Calculated properties

According to PBEsol, Nb2 Se5 (space group P2/m, #10) has a volume of the conventional unit cell of 192.1 Å³ and a number of atoms in the cell of 7.
According to HSE06, P4 Si1 Sn1 Zn2 (space group I-4, #82) has a unit cell volume of 333.9 Å³, a number of formula units Z of 2 and a volume per atom of 20.87 Å³.
According to PBEsol, Ba1 Na1 Sb1 (space group P4/nmm, #129) has a volume of the unit cell of 206.6 Å³ and a number of formula units Z of 2.
At the PET-MAD-S 1.6 (machine-learned potential) level, eta-Hf3N2 (space group R-3m) shows a unit cell volume (hexagonal axes, 15 atoms) of 207.1 Å³ and a volume per atom of 13.81 Å³.
At the r2SCAN level, As4 Cu3 Pd1 Sr2 (space group P-4m2, #115) shows a unit-cell volume (Z = 1) of 189.3 Å³ and a volume per atom of 18.93 Å³.
At the r2SCAN level, HfTaZr2Ge2 (space group P4mm) shows a conventional cell volume (6 atoms) of 113.3 Å³.
At the r2SCAN level, Ba1 O6 Ru1 Ti1 (space group P-31m, #162) shows a volume of the unit cell of 265.9 Å³, a number of atoms in the cell of 18 and a volume per atom of 14.77 Å³.
At the r2SCAN+U level, Cr1 O6 Ti2 (space group P4_2/mnm, #136) shows a cell volume (Z = 2) of 182.2 Å³.
According to PBEsol, Al3 N2 Sb1 (space group P3m1, #156) has a cell volume V (Z = 1) of 89.06 Å³ and a volume per atom of 14.84 Å³.
According to BEEF-vdW, Al1 In1 Zr6 (space group P4/mmm, #123) has a unit cell volume of 174.3 Å³ and a number of formula units Z of 1.
According to r2SCAN, La1 O3 Pt1 (space group P2_1/c, #14) has a cell volume V (20 atoms) of 271.6 Å³ and a volume per atom of 13.58 Å³.
At the r2SCAN+U level, Cu2 O13 Ta2 Ti3 (space group C2/c, #15) shows a unit-cell volume of 865.6 Å³ and a number of atoms in the cell of 80.
According to r2SCAN, CoPdGeSi (space group Pm) has a volume of the conventional unit cell (8 atoms) of 109.7 Å³.
At the r2SCAN level, aluminium orthovanadate (space group P3_121, #152) shows a volume of the conventional unit cell (Z = 3) of 279.2 Å³ and a volume per atom of 15.51 Å³.
According to r2SCAN, lanthanum oxide bromide (space group P4/nmm, #129) has a cell volume V of 131.2 Å³ and a number of formula units Z of 2.
According to PBEsol, Ca2 Mn1 S3 (space group P-3m1, #164) (remark: not the ground state) has a unit cell volume of 121.5 Å³ and a number of formula units Z of 1.
At the PBEsol level, bismuth orthoniobate (space group Cmmm, #65) shows a cell volume V (Z = 2) of 168.1 Å³ and a volume per atom of 14.01 Å³.
According to PBEsol, CdZn3S3Se (space group P3m1) has a unit cell volume of 170.4 Å³, a number of formula units Z of 1 and a volume per atom of 21.29 Å³.
At the PET-OMat-S (machine-learned potential) level, Al1 Co1 Ge1 (space group P4/nmm, #129) shows a cell volume (6 atoms) of 90.26 Å³ and a volume per atom of 15.04 Å³.
At the PET-OMat-S+D3(BJ) (machine-learned potential) level, Nb1 Sb2 Ta1 (space group Imm2, #44) shows a conventional cell volume of 166.2 Å³ and a number of formula units Z of 2.
According to SevenNet-l3i5 (machine-learned potential), Al2 N3 Sc1 (space group P-3m1, #164) has a unit cell volume (12 atoms) of 134.5 Å³.
According to revPBE, layered perovskite strontium pyroniobate (space group Cmc2_1, #36) has a unit cell volume (44 atoms) of 645.0 Å³.
According to HSE06, lanthanum yttriate (space group R-3, #148) has a unit cell volume (hexagonal axes, Z = 6) of 477.7 Å³ and a volume per atom of 15.92 Å³.
According to PBE, As1 Rh2 (space group Fm-3m, #225) has a unit cell volume (12 atoms) of 188.8 Å³.